Simulation summary

The F interstitial in a-WO$_{3}$ was studied in HSE (remark: this method failed its lab check; a learned potential made the glass), where its σ[ε(0/-1)] over sites, level referenced to the VBM equals 0.24 eV.
Cs4Rb3TlI8 in R-3m was studied in r2SCAN+rVV10, where its avg. Bader charge (Cs) equals 0.81 e, its avg. Bader charge (Rb) equals 0.82 e, its avg. Bader charge (Tl) equals 0.62 e and its avg. Bader charge (I) equals -0.79 e.
a (11$\bar{2}$0)-oriented La$_{2}$(CN$_{2}$)$_{3}$ surface in R$\bar{3}$c, No. 167 was studied in r²SCAN, where its surface energy γ equals 0.5 J m⁻².
CrTe$_{3}$ in P2$_{1}$/c, No. 14 was studied in r²SCAN (remark: the magnetic order is undecided), where its maximum local magnetic moment equals 3.15 Bohr magnetons, its volume magnetization μ$_{0M}$ equals 0.28 T and its energy of the lowest non-ferromagnetic order relative to the ferromagnetic state equals -1 meV per magnetic atom.
Within r2SCAN+rVV10, a-Si$_{3}$N$_{2}$OH$_{4}$ (mass density 2.102 g cm⁻³) (remark: a learned potential made the glass) is found to have a 300 K min. thermal conductivity (Cahill-Pohl) of 1.2 W/m·K, a high-temperature amorphous limit of thermal conductivity (Cahill–Pohl) of 1.5 W/m·K, a longitudinal speed of sound of 6.23 km/s and a transverse sound speed c$_{T}$ of 3.34 km/s.
C$_{6}$H$_{2}$B$_{2}$Cl$_{2}$Se$_{4}$ in P$\bar{1}$, No. 2 was studied in DFT-LDA, where its m$_{e}$* equals 1.37 mₑ.
Mg$_{4}$HfPd$_{5}$ in P4/mmm, No. 123 was studied in r²SCAN, where its ε′(633 nm) equals -8.7 and its dielectric loss factor ε″ at 633 nm wavelength equals 9.2.
Sc$_{3}$IrRhPb in I4/mmm, No. 139 was studied in PET-MAD-S 1.6 (machine-learned potential), where its E$_{form}$ equals -0.9 eV/atom.
Within TM, TiNbCo$_{4}$Al$_{2}$ in P$\bar{4}$m2, No. 115 is found to have a mean density of states in a window of roughly ±0.4 eV centred on E$_{F}$ of 0.824 states/eV per atom.
Mo$_{3}$Ru$_{2}$Cu$_{3}$ in R32, No. 155 was studied in vdW-DF-cx, where its calculated energy band gap equals 0.0 eV.
Na$_{8}$Bi$_{2}$Se in Immm, No. 71 was studied in r2SCAN+rVV10, where its a-axis electron effective mass equals 0.076 mₑ, its electron effective mass along the b axis equals 0.078 mₑ and its electron effective mass along the c axis equals 0.12 mₑ.
Within PET-OMat-S (machine-learned potential), K2InBiBr6 in R3 is found to have a volume of 41 Å3/atom.
Ti6TaNb in Pmm2 (1 + 1 superlattice) was studied in DFT-LDA (remark: doubtful: it includes the strain energy of another functional's geometry), where its E$_{form}$ equals 0.1 eV/atom.
Mg$_{2}$Cu$_{7}$Al$_{12}$ in P$\bar{6}$, No. 174 was studied in r²SCAN, where its Im ε$_{inter}$ at ħω = 0.5 eV equals 169, its Im ε$_{inter}$ at ħω = 0.75 eV equals 86, its Im ε$_{inter}$ at ħω = 1 eV equals 59, its Im ε$_{inter}$ at ħω = 1.25 eV equals 48, its Im ε$_{inter}$ at ħω = 1.5 eV equals 49 and its Im ε$_{inter}$ at ħω = 2 eV equals 29.
VO in Pmmn, No. 59 was studied in GW (G0W0 from r2SCAN), where its calculated energy band gap equals 2.3 eV.
V$_{4}$W$_{4}$Mo$_{3}$ in C2/m, No. 12 was studied in r²SCAN, where its Im ε$_{inter}$ at ħω = 3 eV equals 21 and its Im ε$_{inter}$ at ħω = 5 eV equals 20.
Within DD-RSH-CAM, interstitial N in Hf$_{3}$N$_{4}$ in C2/m, No. 12 is found to have a charge-state transition level (+2/+3) referenced to the VBM of 0.59 eV, a charge-state transition level (+2/+3) under the CBM of 1.40 eV, an acceptor ionization energy (-1/0) of 1.96 eV and a charge-state transition level (-1/0) under the CBM of 0.03 eV.
Within GGA-PBEsol, ordered InP$_{0.2}$Sb$_{0.8}$ in R3m, No. 160 is found to have a lowest Γ-point phonon frequency excluding acoustic modes (imaginary reported as negative) of 25.28 cm⁻¹, a mean phonon thermal conductivity κ$_{ph}$ at a temperature of 300 K of 8.023 W/m·K, a 300 K lattice thermal conductivity (LTC) transverse to the c axis of 8.573 W/m·K and an average lattice thermal conductivity of the isotopically pure crystal at 300 K of 8.056 W/m·K.
CuAlP$_{2}$S$_{6}$ in R3, No. 146 was studied in r2SCAN and r2SCAN+rVV10, where its static dielectric constant κ equals 9.
Within HSE, substitutional Au on the Co site in Na$_{2}$CoSe$_{2}$ in Ibam, No. 72 (1 in 6) (remark: not the ground state; doubtful: the run may have ended in a false, metastable or unconverged electronic or spin state) is found to have a total spin magnetic moment of the cell of 14 Bohr magnetons and a largest local spin magnetic moment μ$_{spin}$ of 2.469 Bohr magnetons.
Within r2SCAN+rVV10, Bi2AlSe2BrCl4 in P-1 is found to have an Al-site V$_{zz}$ of 0.93 ×10²¹ V/m², an EFG asymmetry parameter η at the Al site of 0.60, an abs(C$_{Q}$) for Al of 3.31 MHz and a maximum aluminum nuclear quadrupole resonance (NQR) frequency of 0.936 MHz.
La$_{5}$Si$_{3}$P in P6$_{3}$/mcm, No. 193 was studied in r²SCAN, where its color coordinate L* equals 73, its a* equals -2, its b* equals 1 and its CIE 1976 a,b chroma equals 2.
Within r²SCAN, Zr$_{3}$Tc$_{2}$Zn in P$\bar{3}$m1, No. 164 is found to have a ρ$_{calc}$ of 8.28 g/cm³, an E$_{compound}$ − E$_{competing}$ phases of 2 meV/atom, a cohesive energy per atom of 5.60 eV/atom and a DOS at the Fermi level of 0.46 per eV per atom.
Hf5PtZn4 in P4/mmm was studied in r²SCAN, where its color coordinate L* equals 80, its a* equals -1, its b* equals 3 and its CIE 1976 a,b chroma equals 3.
Ca$_{17}$AuMo$_{5}$ReO$_{36}$ in P1, No. 1 was studied in HSE, where its calculated band gap with SOC equals 2.00 eV.
Within r2SCAN+rVV10, Sm$_{3}$TiSb$_{5}$ in P6$_{3}$/mcm, No. 193 is found to have a color coordinate L* of 77, an a* of 4, a b* of 2 and a CIE 1976 a,b chroma of 5.
Within r²SCAN, GaAl$_{2}$N$_{3}$ in Cm, No. 8 is found to have a ρ$_{calc}$ of 4.27 g/cm³, an E$_{compound}$ − E$_{competing}$ phases of 6 meV/atom and a cohesive energy per atom of 5.36 eV/atom.
Nb$_{3}$Al$_{3}$C in Fd$\bar{3}$m, No. 227 was studied in r²SCAN, where its electron-phonon resistivity at 300 K equals 76 micro-ohm cm.
Within PET-MAD-S 1.6 (machine-learned potential), RbTlI$_{2}$ in R3m, No. 160 is found to have a bulk modulus of 12 GPa.
BaZn$_{2}$Sb$_{2}$ in Pnma, No. 62 was studied in r2SCAN + SOC (remark: The undoped crystal's own electrons and holes change the coefficient by 10 μV/K or more up to 10¹⁹ per cm³ at 300 K, up to 10²⁰ at 600 K and up to 10²⁰ at 900 K, and the second set's often at heavier doping and lower temperature too. Those values, of which some even have their sign reversed, hang on the overlap, and on giving electrons and holes the same relaxation time. r2SCAN can close a real gap. HSE06 gives these bands a gap of 0.05 eV), where its intrinsic a-axis conductivity normalised by the relaxation time τ at 300 K equals 1.8 ×10¹⁸ per Ω m s, its intrinsic a-axis conductivity normalised by the relaxation time τ at 600 K equals 3.1 ×10¹⁸ per Ω m s, its intrinsic a-axis conductivity normalised by the relaxation time τ at 900 K equals 4.8 ×10¹⁸ per Ω m s, its conductivity-to-relaxation-time ratio (undoped, b direction, 300 K) equals 3.6 ×10¹⁸ per Ω m s, its conductivity-to-relaxation-time ratio (undoped, b direction, 600 K) equals 8.1 ×10¹⁸ per Ω m s and its conductivity-to-relaxation-time ratio (undoped, b direction, 900 K) equals 13 ×10¹⁸ per Ω m s.
Within phonons alone in r2SCAN, at 300 K, Tm$_{2}$Sc$_{3}$S$_{6}$ in C2/m, No. 12 is found to have an electron MFP at 300 K (r²SCAN, incl. SOC correction if any) of 6.0 nm and a phonon-limited electrical resistivity at 300 K (r2SCAN, including any spin-orbit correction) of 27.79 micro-ohm cm.
Within r2SCAN+U, LaMnTeO6 in C2/c is found to have a 44 component of the elastic stiffness tensor in Voigt notation of 58.5 GPa, a 55 component of the elastic stiffness tensor in Voigt notation of 59.6 GPa, a 66 component of the elastic stiffness tensor in Voigt notation of 51.9 GPa, a 15 component of the elastic stiffness tensor in Voigt notation of 18.7 GPa, a 25 component of the elastic stiffness tensor in Voigt notation of -28.3 GPa and a 35 component of the elastic stiffness tensor in Voigt notation of -1.0 GPa.